Q: What does PET-OMat-S+D3(BJ) (machine-learned potential) give for Zr2TiS3H3Br3 (space group Cm, monoclinic)?
A: The unit-cell volume (24 atoms) is 400.3 Å³ and the volume per atom is 16.68 Å³.

Task: estimate the SevenNet-0 (machine-learned potential) result for Ni2AgS4 (space group Fd-3m, cubic).
Answer: cell volume (Z = 8) 959.6 Å³ and volume per atom 17.14 Å³

Q: What does LDA give for TlPS3 (space group Immm, orthorhombic)?
A: The unit cell volume is 438.2 Å³, the number of atoms in the cell is 20 and the volume per atom is 21.91 Å³.

Task: estimate the GGA-PBE result for TaNbO5 (space group P21/m).
Answer: unit cell volume (14 atoms) 196.2 Å³ and volume per atom 14.01 Å³

Q: What does r²SCAN give for ScRuGa (space group P-62m, hexagonal)?
A: The unit cell volume is 148.0 Å³ and the number of formula units Z is 3.

Q: What does GAM give for SrTaO3 (space group Imma, orthorhombic)?
A: The cell volume is 270.0 Å³ and the number of atoms in the cell is 20.

Task: estimate the GGA-PBEsol result for MgHgS2 (space group P-4m2, tetragonal).
Answer: cell volume (4 atoms) 95.64 Å³ and volume per atom 23.91 Å³

Task: estimate the r²SCAN result for Au2S (space group Pn-3m).
Answer: unit cell volume (Z = 2) 146.9 Å³

Q: What does vdW-DF-cx give for ScRhNiZn (space group F-43m, cubic)?
A: The unit-cell volume (16 atoms) is 224.1 Å³ and the volume per atom is 14.00 Å³.

Task: estimate the GGA-PBEsol result for NbRuFe4 (space group F-43m, cubic).
Answer: unit cell volume 287.8 Å³ and number of formula units Z 4

Q: What does PBE+D3(BJ) give for InGa3Se4 (space group P3m1, trigonal)?
A: The unit cell volume is 410.0 Å³ and the number of atoms in the cell is 16.

Task: estimate the r²SCAN result for AuSn4 (space group I4_1/a, tetragonal).
Answer: volume of the conventional unit cell (20 atoms) 523.8 Å³ and volume per atom 26.19 Å³

Task: estimate the GGA-PBEsol result for CuAl2AsSe2 (space group I-4m2, tetragonal).
Answer: volume of the conventional unit cell (Z = 2) 261.7 Å³

Q: What does rSCAN give for cubic SiP2?
A: The volume of the unit cell (12 atoms) is 186.6 Å³.

Task: estimate the HSE12s+SOC result for Ti4GeSi7 (space group P4mm, tetragonal).
Answer: conventional cell volume 169.9 Å³ and number of atoms in the cell 12

Task: estimate the GGA-PBEsol result for Mg2SnSe4 (space group Cmc2_1, orthorhombic).
Answer: unit cell volume (Z = 4) 650.7 Å³

Q: What does MACE-MPA-0 (machine-learned potential) give for Sc6Ni2PdZn3 (space group Cmmm, orthorhombic)?
A: The unit cell volume is 423.6 Å³, the number of formula units Z is 2 and the volume per atom is 17.65 Å³.

Q: What does r²SCAN give for half-Heusler MgNiSb (space group F-43m)?
A: The cell volume (Z = 4) is 219.6 Å³.

Task: estimate the r²SCAN result for Ca4In2N (space group Cmmm, orthorhombic).
Answer: cell volume V 347.9 Å³ and number of formula units Z 2

Task: estimate the r²SCAN+D3(BJ) result for ZnBi2S4 (space group P-3m1, trigonal).
Answer: unit cell volume (14 atoms) 365.6 Å³

Task: estimate the r²SCAN+rVV10 result for K2Tl3InCl6 (space group C2/m, monoclinic).
Answer: volume of the unit cell (24 atoms) 755.0 Å³

Q: What does r²SCAN give for Cu3O4 (space group P2_1/c, monoclinic)?
A: The unit cell volume (14 atoms) is 141.8 Å³ and the volume per atom is 10.13 Å³.

Task: estimate the r²SCAN+rVV10 result for CaCdO2 (space group R-3m, rhombohedral).
Answer: conventional cell volume (hexagonal axes, Z = 3) 158.2 Å³

Q: What does r²SCAN give for La3Ag2Al7 (space group R-3m, rhombohedral)?
A: The cell volume V (hexagonal axes, 36 atoms) is 761.0 Å³.